Simulation summary

According to r2SCAN+rVV10, triclinic Bi15GdTe15Se16S (P1) has a volume of the conventional unit cell of 1495 Å³ and a number of atoms in the cell of 48.
At the DFT-PBE level, HfNbSnO6 (Imm2) shows a unit cell volume of 198.7 Å³ and a number of atoms in the cell of 18.